First-principles data

We ran r2SCAN+rVV10 on monoclinic FrCeAgTe3 [P21/m] and found that its average volume per atom is 38 Å³/atom.
When tetragonal LaIr2Ga2 [P4/nmm] is calculated with DFT (LDA), the mean density of states in a window of roughly ±0.2 eV centred on EF is 0.463 states/eV per atom.
When Ba on Mg's site in BaMg(CO3)2 [R-3c] is calculated with r2SCAN with HSE06 band edges (remark: further charges may be stable), the N_unpaired (q = +1) is 1, the N_unpaired (q = 0) is 0.00 and the N_unpaired (q = -2) is 0.00.
When orthorhombic ordered Sn0.5Ge0.5Se [Pmc21] (300 K) is calculated with r2SCAN+rVV10, the median speed of heat-carrying phonons along the lowest-κ direction is 1.3 km/s and the median heat-carrier lifetime in the least thermally conductive direction is 19 ps.
We ran r2SCAN+rVV10 on monoclinic C6H18O8P2Zn [C2/c] and found that its C11 is 16.5 GPa, its C12 is 12.1 GPa, its C13 is 19.4 GPa, its C22 is 18.9 GPa, its C23 is 19.7 GPa and its C33 is 63.7 GPa.
We ran DFT (r2SCAN) on monoclinic Pd3SnSb2 [P21/m] and found that its product of resistivity and electron mean free path along the least favourable axis is 23.5 ×10⁻¹⁶ Ω m².
When Gd5Ge3C [P63/mcm] is calculated with DFT (r2SCAN), the average volume per atom is 23 Å³/atom.
When triclinic ordered Cs0.5Li0.5PbCl3 [P1] is calculated with r2SCAN+rVV10, the electron effective mass me* at 9° to [11−1] is 0.49 m_0, the electron effective mass me* at 12° to [1−11] is 1.3 m_0 and the electron effective mass me* at 16° to [1−1−1] is 5.1 m_0.
When a (10-11)-oriented rhombohedral Ba6Ni5O15 surface [R32] (O-terminated, with BaNi beneath, from the bulk band edges) is calculated with r2SCAN+U, the valence band maximum below the vacuum level is 4.3 eV.
When defect chalcopyrite cadmium gallium telluride [I-4] (600 K) is calculated with r2SCAN+rVV10, the intragranular κ_lat along the a axis (grain size 100 nm) is 1.1 W/(m·K), the κL along b in a single 100 nm grain is 1.1 W/(m·K) and the single-grain lattice thermal conductivity κl (c axis, 100 nm grain) is 1.2 W/(m·K).
We ran DFT (r2SCAN) on tetragonal Ca2PtIn [P4/mmm] and found that its unscreened Drude plasma frequency ħω_p is 5.90 eV, its smallest principal value of unscreened ħω_p is 5.71 eV, its energy of the lowest plasmon mode is 11.21 eV, its −ε1/ε2 at 633 nm is 1.7, its αs (opaque sample) is 28 % and its daylight transmission at 10 nm thickness is 51 %.
When orthorhombic LaMgAuAl2 [Imm2] is calculated with DFT (r2SCAN), the reflectance at 450 nm is 56 %, the reflectance at 550 nm is 59 %, the reflectance at 633 nm is 60 % and the reflectance at 650 nm is 60 %.
When trigonal ordered YInSe0.5S1.5 [P3m1] is calculated with r2SCAN+rVV10 and r2SCAN, the square of the largest thickness-shear coupling factor k is 0.7 %, the maximum effective transverse piezoelectric stress constant of a clamped thin film is 0.21 C/m2 and the highest piezoelectric harvester figure of merit is 0.13 GPa.
When a neutral tantalum vacancy in monoclinic Ta12MoO33 [C2] (Ta-rich chemical potential, lattice site 4c, frac. coords. [0.13, 0.5, 0.23]) is calculated with DFT (r2SCAN), the defect formation energy is 14.4 eV.
We ran r2SCAN with HSE06 band edges on crystalline Al3Ag on an amorphous ZrO2 substrate (remark: a learned potential made the glass; doubtful) and found that its p-type Schottky barrier height is 4.253 eV.
We ran r2SCAN+rVV10 on orthorhombic Cs2GeP2 [Ibam] and found that its C11 is 32.2 GPa, its C12 is 13.3 GPa, its C13 is 9.2 GPa, its C22 is 40.8 GPa, its C23 is 6.0 GPa and its C33 is 83.3 GPa.
When a (10-10)-oriented trigonal Sr3MnSn2O9 surface [P-3m1] (terminated by a half-occupied layer of O, with SrSnO, 2 O and SrSnO beneath, from the bulk band edges) is calculated with hybrid DFT (HSE06), the surface electron affinity is 5.2 eV.
When orthorhombic indium oxybromide (InOBr) [Pmmn] is calculated with r2SCAN+rVV10, the rms atomic displacement of indium per Cartesian direction at 0 K is 0.035 Å, the rms atomic displacement of oxygen per Cartesian direction at 0 K is 0.055 Å and the rms atomic displacement of bromine per Cartesian direction at 0 K is 0.052 Å.
When La2AgIn3 [Cm] is calculated with SG4, the ΔEf is -0.5 eV/atom.
We ran r2SCAN+rVV10 with HSE06 band edges on monolayer HfS2 on Cu(110) (remark: this method failed a lab check: a barrier's change between two contacts, against spectra) and found that its n-type Schottky barrier height is 0.267 eV and its p-type Schottky barrier height is 1.786 eV.
We ran DFT (r2SCAN) on ScZrCoRu [F-43m] and found that its ⟨V_Bader⟩(Sc) is 10.2 Å^3, its ⟨V_Bader⟩(Zr) is 13.9 Å^3, its ⟨V_Bader⟩(Co) is 17.7 Å^3 and its ⟨V_Bader⟩(Ru) is 23.9 Å^3.
We ran DFT (r2SCAN) on NiPt [Amm2] (-0.5% uniaxial strain along [001]) and found that its lattice parameter a is 4.335 Å, its unit-cell parameter b is 7.967 Å, its cell parameter along the c axis is 4.616 Å, its calculated density is 15.86 g cm⁻³, its average distance from each atom to its closest neighbor is 2.585 Å and its shortest Pt–neighbor distance in the first coordination shell is 2.558 Å.
We ran HSE06 with spin–orbit coupling on free carriers (electrons) in β-silver(I) selenide and found that its thermopower S with 1e+18 carriers/cm³ at 900 K is -43 μV K⁻¹, its thermopower S with 1e+19 carriers/cm³ at 900 K is -52 μV K⁻¹ and its thermopower S with 1e+20 carriers/cm³ at 900 K is -58 μV K⁻¹.
We ran DFT (r2SCAN) on La5Fe2Cu [I4/mcm] and found that its 5d orbital population per La atom (occupied states) is 2.4, its mean energy of the filled lanthanum 5d states measured from the Fermi level is -1.37 eV, its 4f orbital population per La atom (occupied states) is 0.2, its mean energy of the filled lanthanum 4f states measured from the Fermi level is -0.97 eV, its 3d orbital population per Fe atom (occupied states) is 6.7 and its mean energy of the filled iron 3d states measured from the Fermi level is -2.31 eV.